First-principles data

WAlO4 (Cmmm) | CHGNet 0.3.0 (machine-learned potential) (remark: doubtful: it relaxed to a cell whose proportions differ from the given one's by over 8%) | unit-cell volume (Z = 2): 126.7 Å³
Si5Ge2Sn3 (R3m) | PBEsol | unit cell volume (hexagonal axes): 731.4 Å³ | number of atoms in the cell: 30 | volume per atom: 24.38 Å³
InBiV2O8 (I-4) | r2SCAN | cell volume V (24 atoms): 284.5 Å³
Sc3Pb2 (R-3m) | PBEsol | volume of the unit cell (hexagonal axes): 775.9 Å³ | number of formula units Z: 6
Cs3HgBr5 (I4/mcm) | r²SCAN+rVV10 | unit cell volume (Z = 4): 1405 Å³
Sr2CuIrIn4 (Amm2) | vdW-DF2 | unit cell volume: 435.5 Å³ | number of formula units Z: 2
Hf2Nb2In (I4/mmm) | r2SCAN | cell volume: 202.7 Å³ | number of formula units Z: 2
LaRh5 (P6/mmm) | PBEsol | unit-cell volume (6 atoms): 101.3 Å³